Simulation summary

PBEsol predicts that ordered Cd0.5Hg0.5Se (space group P-4m2) has a unit cell volume (4 atoms) of 114.5 Å³ and a volume per atom of 28.63 Å³.
WC predicts that GeBi2Se2Te2 (space group Imm2) has a unit cell volume of 430.6 Å³ and a number of formula units Z of 2.
PBEsol predicts that Hg4CdSeTe4 (space group R3m) has a unit cell volume (hexagonal axes, 30 atoms) of 998.5 Å³ and a volume per atom of 33.28 Å³.
HSE06 gives K2UF6 (potassium hexafluorouranate(IV)) (space group P-62m) a unit cell volume of 140.6 Å³ and a number of atoms in the cell of 9.
r²SCAN+D4 gives alpha-glycine (C2H5O2N) (space group P21/c) a unit cell volume (Z = 4) of 296.4 Å³.
r2SCAN gives Ga2PbO4 (space group Ama2) a unit cell volume (Z = 4) of 424.2 Å³.
r²SCAN+D4 predicts that BiSbSe2S (space group C2/m) has a unit cell volume of 564.2 Å³ and a number of atoms in the cell of 20.
r2SCAN predicts that SnSi6C2Ge5 (space group R3m) has a unit cell volume (hexagonal axes) of 794.4 Å³ and a number of atoms in the cell of 42.
r2SCAN gives SnZn2AuY2 (space group P3m1) a unit cell volume of 132.2 Å³, a number of formula units Z of 1 and a volume per atom of 22.04 Å³.
PBEsol gives Si5GeSb8 (space group Pm) a unit cell volume of 451.7 Å³, a number of formula units Z of 1 and a volume per atom of 32.26 Å³.
PBE predicts that CaBeF4 (calcium tetrafluoroberyllate) (space group P6422) has a unit cell volume (Z = 3) of 266.0 Å³.
PBEsol gives CdCa4Ba (space group P4/mmm) a unit cell volume of 231.3 Å³ and a number of atoms in the cell of 6.
r2SCAN gives rock-salt thorium monophosphide a unit cell volume (8 atoms) of 202.1 Å³.
PET-OMAD-S (machine-learned potential) gives Mg2SiAl2 (space group P2/m) a unit cell volume (Z = 1) of 88.71 Å³.
PBEsol predicts that InV8 (space group C2/m) has a unit cell volume of 249.8 Å³ and a number of atoms in the cell of 18.
r²SCAN+D3 gives IrSi3 (space group P63mc) a unit cell volume of 121.5 Å³ and a number of formula units Z of 2.
rev-vdW-DF2 predicts that Pt3TaSSe7 (space group P3m1) has a unit cell volume (12 atoms) of 255.5 Å³.
PBE gives KTl2MoF6 (space group Fm-3m) a unit cell volume of 779.6 Å³, a number of atoms in the cell of 40 and a volume per atom of 19.49 Å³.
PBEsol gives Al6K (space group Pm-3m) a unit cell volume of 242.0 Å³ and a number of atoms in the cell of 7.
WC predicts that AlGaSb2 (space group R3m) has a unit cell volume (hexagonal axes) of 345.8 Å³ and a number of formula units Z of 3.
PBE+D3(BJ) predicts that hexagonal zinc telluride (space group P63mc) has a unit cell volume of 113.7 Å³ and a number of atoms in the cell of 4.
PBEsol predicts that SnCoLa2O6 (space group P4/mmm) has a unit cell volume (Z = 1) of 122.9 Å³.
r2SCAN predicts that Ru6HfP4 (space group P-6m2) has a unit cell volume of 149.7 Å³ and a number of formula units Z of 1.
r²SCAN+SOC predicts that CuPd3 (space group P63/mmc) has a unit cell volume (Z = 2) of 113.3 Å³.